Simulation summary

DFT (r2SCAN) run on Ca₇Sn₃O₂ [Cmmm, orthorhombic] finished: wavelength (dip in reflectance) = 410 nm, reflectance (dip in reflectance) = 28 %
r2SCAN+rVV10 shifted to the HSE06 gap run on C₂₈H₂₀Fe₂N₄O₂₀Sr [P1̄, triclinic] finished: onset of direct absorption at 1 per μm = 3.62 eV, calculated onset above band gap = 0.12 eV, onset of direct absorption at 10 per μm = 4.84 eV, direct absorption at 589 nm = 0.00 per μm, efficiency of an ideal solar cell 0.5 μm thick by direct absorption = 0.5 %
DFT (r2SCAN) run on Ca₂Pd₂Sn [Fdd2, orthorhombic] finished: density = 5.91 g/cm³, energy above competing phases = -5 meV/atom, cohesive energy = 3.93 eV/atom, states at Fermi level = 0.20 per eV per atom
r2SCAN+rVV10 run on MgZnCo₄S₈ [F4̄3m, cubic], neutral V_S defect (next to 3 Co and 1 Mg), 28-atom cell, chemical potentials of the pure elements finished: formation energy = 2.81 eV
DFT (r2SCAN) run on Sc₂MnFeSi₂C [Cm, monoclinic] finished: field gradient Vzz (C) = -2.43 ×10²¹ V/m², field gradient's asymmetry (C) = 0.56
DFT (r2SCAN) run on BiGaTeO₆ [P312, trigonal], T = 300 K finished: lattice thermal conductivity within one 100 nm grain (a) = 4.3 W/(m K), lattice thermal conductivity within one 100 nm grain (b) = 4.3 W/(m K), lattice thermal conductivity within one 100 nm grain (c) = 3.5 W/(m K)
DFT (r2SCAN) run on CaCuSi₂ [Cmcm, orthorhombic] finished: plasma frequency = 4.93 eV, rms Fermi velocity = 7.90 ×10⁵ m/s, resistivity times mean free path = 17.0 ×10⁻¹⁶ Ω m², lowest plasma frequency = 1.87 eV, highest plasma frequency = 6.05 eV, resistivity times mean free path along best axis = 11.5 ×10⁻¹⁶ Ω m²
DFT (r2SCAN) run on Cu7As [Fm-3m] finished: volume = 12.1 Å³/atom
hybrid DFT (HSE06) run on Cs2CeCl6 [Fm-3m] finished: calculated smallest direct gap = 3.527 eV
r2SCAN+rVV10 run on CaYAgTe₃ [Pnma, orthorhombic], T = 300 K finished: lattice thermal conductivity (a) = 1.0 W/(m K), lattice thermal conductivity (b) = 1.8 W/(m K), lattice thermal conductivity (c) = 1.2 W/(m K)
DFT (r2SCAN) run on Zr₂TiNiIr₂Al₃ [Amm2, orthorhombic] finished: shear modulus = 75.0 GPa, Young's modulus = 196 GPa, Poisson ratio = 0.31, density = 8.63 g/cm³, hydrostatic bulk modulus = 169 GPa, universal anisotropy index = 1.1
DFT (r2SCAN) run on cubic Laves phase TbAl₂ finished: elastic constant (C11) = 189 GPa, elastic constant (C12) = 34.8 GPa, elastic constant (C44) = 58.6 GPa
optB88-vdW run on Ti6HfNb2In3 [Cmmm] finished: density of states within about 0.4 eV of the Fermi level = 1.206 states/eV per atom
r2SCAN + SOC run on SrPO₃F [P2₁/c, monoclinic], holes (remark: The holes are so heavy that they may hop rather than move in bands, which the calculation assumes) finished: Seebeck coefficient at 900 K (doping 1e+18 per cm³) = 857 μV/K, Seebeck coefficient at 900 K (doping 1e+19 per cm³) = 658 μV/K, Seebeck coefficient at 900 K (doping 1e+20 per cm³) = 460 μV/K, Seebeck coefficient at 900 K (doping 1e+21 per cm³) = 261 μV/K
r2SCAN+rVV10 run on UTeSe [Pnma], (101) surface, ending in Te over U finished: outer atoms move out from slab middle (Te) = 0.23 Å
OFR2 run on LaSr4 [R-3m] finished: density of states within about 0.2 eV of the Fermi level = 1.353 states/eV per atom
HSE06 + SOC run on AgSnAsTe₃ [P2₁/m, monoclinic], holes finished: highest power factor over relaxation time (300 K) = 19 ×10¹⁰ W/(m K² s), highest power factor over relaxation time (600 K) = 31 ×10¹⁰ W/(m K² s), highest power factor over relaxation time (900 K) = 39 ×10¹⁰ W/(m K² s)
DFT (r2SCAN) run on Li₂TcF₇ [C2/c, monoclinic] finished: electron density of states mass = 26 m_e, effective density of conduction states at 300 K = 3.2e+21 per cm³, distance to the next conduction band of its spin = 0.00 eV, hole mass = 36 m_e, hole density of states mass = 19 m_e, effective density of valence states at 300 K = 2e+21 per cm³
r2SCAN+U+rVV10 run on NH₄MnBr₃ [P6₃, hexagonal] finished: Curie Weiss temperature = -96 K
hybrid DFT (HSE06) run on ZnMoF₅ [P2₁/c, monoclinic] finished: calculated band gap = 3.79 eV
r2SCAN+rVV10 run on KF(100) (Fm3̄m) on SiO₂(001) (P4₃2₁2) finished: shortest distance across = 1.61 Å, interface dipole = -1.78 eV
HSE06 + SOC run on YAgP₂S₆ [P3̄1c, trigonal], n-type carriers finished: Seebeck coefficient at 900 K (doping 1e+18 per cm³) = -742 μV/K, Seebeck coefficient at 900 K (doping 1e+19 per cm³) = -543 μV/K, Seebeck coefficient at 900 K (doping 1e+20 per cm³) = -345 μV/K, Seebeck coefficient at 900 K (doping 1e+21 per cm³) = -144 μV/K
hybrid DFT (HSE06) run on MgCoTi(PO4)3 [R3c] finished: calculated least direct gap = 3.04 eV
DFT (r2SCAN) run on WMo2PtN [P4/mmm] finished: calculated band gap with spin-orbit coupling = 0.00 eV